Q: What does DFT-r2SCAN give for Ge₃Pb₅ (P-43m)?
A: The cell volume V is 274.4 Å³ and the number of atoms in the cell is 8.

Q: What does DFT (LDA) give for Sn₃S₅Se (P3m1)?
A: The cell volume V (9 atoms) is 198.9 Å³.

Q: What does r2SCAN+rVV10 give for Rb3VCl5 (P63/mcm)?
A: The cell volume V is 492.3 Å³ and the number of formula units Z is 2.

Q: What does DFT-PBE give for ZrMnCoAl (F-43m)?
A: The cell volume V (Z = 4) is 225.3 Å³ and the volume per atom is 14.08 Å³.

Q: What does DFT-PBE give for fcc platinum?
A: The cell volume V (4 atoms) is 62.44 Å³ and the volume per atom is 15.61 Å³.

Task: estimate the rigid-ion Morse (force field) result for ordered Sn₀.₅Si₀.₅O₂ (I4₁/a).
Answer: cell volume V (24 atoms) 243.5 Å³

Q: What does PET-OMat-S (machine-learned potential) give for Ru4HfTiSi4 (P4/mmm)?
A: The cell volume V is 153.8 Å³, the number of atoms in the cell is 10 and the volume per atom is 15.38 Å³.

Task: estimate the MACE-MPA-0+D3(BJ) (machine-learned potential) result for In2AlGaSe3Te (Pm).
Answer: cell volume V 229.6 Å³ and number of formula units Z 1

Q: What does DFT-r2SCAN give for Y₁₆AlSi₁₁ (P-4)?
A: The cell volume V is 685.7 Å³ and the number of formula units Z is 1.

Q: What does DFT-PBEsol give for In2SbP (P-4m2)?
A: The cell volume V is 119.2 Å³ and the number of formula units Z is 1.

Q: What does rev-vdW-DF2 give for In₂TeS (Cm)?
A: The cell volume V is 251.3 Å³ and the number of formula units Z is 2.

Q: What does DFT-r2SCAN give for MgNiSn (F-43m)?
A: The cell volume V (12 atoms) is 223.1 Å³ and the volume per atom is 18.59 Å³.

Task: estimate the DFT-PBEsol result for ZnPtSn (F-43m).
Answer: cell volume V (Z = 4) 231.6 Å³

Task: estimate the BEEF-vdW result for B11 TiAg.
Answer: cell volume V (4 atoms) 71.14 Å³ and volume per atom 17.78 Å³

Task: estimate the DFT-PBE result for PtPdSi (P-62m).
Answer: cell volume V 132.4 Å³ and number of atoms in the cell 9

Task: estimate the DFT (LDA) result for Pd3P (I-4).
Answer: cell volume V 438.6 Å³ and number of formula units Z 8

Task: estimate the r2SCAN+U+rVV10 result for K₂MoO₄ (potassium molybdate) (Fd-3m).
Answer: cell volume V (Z = 8) 958.2 Å³

Task: estimate the r2SCAN+rVV10 result for PdAu2Sb6 (P-31m).
Answer: cell volume V 228.6 Å³, number of formula units Z 1 and volume per atom 25.40 Å³

Q: What does DFT-PBEsol give for B2 ScAg (Pm-3m)?
A: The cell volume V is 38.77 Å³ and the number of formula units Z is 1.

Task: estimate the DFT-r2SCAN result for ScCoGe2 (Pbam).
Answer: cell volume V 731.5 Å³, number of atoms in the cell 48 and volume per atom 15.24 Å³

Task: estimate the DFT-PBEsol result for MoAl₂Cu (P4/mmm).
Answer: cell volume V (Z = 1) 55.79 Å³ and volume per atom 13.95 Å³

Q: What does DFT-r2SCAN give for CaCuZnMnSe₄ (Cm)?
A: The cell volume V is 2592 Å³ and the number of formula units Z is 14.

Task: estimate the DFT-PBEsol result for Na (sodium) (P6₃/mmc).
Answer: cell volume V (2 atoms) 72.80 Å³

Q: What does rev-vdW-DF2 give for GaAlNAs (R3m)?
A: The cell volume V (hexagonal axes, Z = 3) is 200.6 Å³.